## Cs3ZnH5 in No. 140, Zn vacancy, in equilibrium with the phases into which the crystal would decompose
r²SCAN with HSE06 band edges results
remark: further charges may be stable
defect formation energy of the +2 charge state for EF at the valence band edge: -1.50 eV
defect formation energy of the +1 charge state for EF at the valence band edge: 0.21 eV
defect formation energy of the 0 charge state for EF at the valence band edge: 1.76 eV
defect formation energy of the -1 charge state for EF at the valence band edge: 5.16 eV
defect formation energy of the -2 charge state for EF at the valence band edge: 7.40 eV

## Ba2SiSe4 in P21/m, interstitial H, in the growth that favours it most
r²SCAN+rVV10 with HSE06 band edges results
defect formation energy of the +1 charge state for EF at the valence band edge: 0.33 eV
defect formation energy of the -1 charge state for EF at the valence band edge: 3.50 eV

## MgCd4Te5 in No. 119, Te vacancy, site 2c at 0 0.5 0.25, in the growth that favours it most
r²SCAN+rVV10 with HSE06 band edges results
remark: further charges may be stable
defect formation energy of the +2 charge state for EF at the valence band edge: 0.07 eV
defect formation energy of the +1 charge state for EF at the valence band edge: 1.40 eV
defect formation energy of the 0 charge state for EF at the valence band edge: 1.84 eV
defect formation energy of the -1 charge state for EF at the valence band edge: 3.50 eV
defect formation energy of the -2 charge state for EF at the valence band edge: 5.06 eV

## rutile TiO2 in P42/mnm, Ir on Ti's site, in the growth that favours it most
r²SCAN with HSE06 band edges results
remark: further charges may be stable
defect formation energy of the -1 charge state for EF at the valence band edge: 2.56 eV

## magnesium scandium sulfide in No. 227, S vacancy, in the growth that favours it most
r²SCAN with HSE06 band edges results
remark: further charges may be stable
defect formation energy of the +2 charge state for EF at the valence band edge: -2.12 eV
defect formation energy of the +1 charge state for EF at the valence band edge: 0.20 eV
defect formation energy of the 0 charge state for EF at the valence band edge: 2.47 eV

## inverse spinel Zn2SnO4 in Imma, Dy on Zn's site, site 4e at 0 0.25 0.64, in the growth that favours it most
r²SCAN with HSE06 band edges results
remark: further charges may be stable
defect formation energy of the +1 charge state for EF at the valence band edge: -1.35 eV
defect formation energy of the 0 charge state for EF at the valence band edge: 1.44 eV

## NaLi2CuBr4 in No. 121, Mg substituting for Cu, in equilibrium with the phases into which the crystal would decompose
r²SCAN+rVV10 with HSE06 band edges results
remark: further charges may be stable
defect formation energy of the +1 charge state for EF at the valence band edge: -0.17 eV
defect formation energy of the -1 charge state for EF at the valence band edge: 7.17 eV

## BaZrF6 in Cmme, interstitial H, in the growth that favours it most
r²SCAN with HSE06 band edges results
defect formation energy of the +1 charge state for EF at the valence band edge: -3.66 eV
defect formation energy of the 0 charge state for EF at the valence band edge: 3.18 eV
defect formation energy of the -1 charge state for EF at the valence band edge: 8.66 eV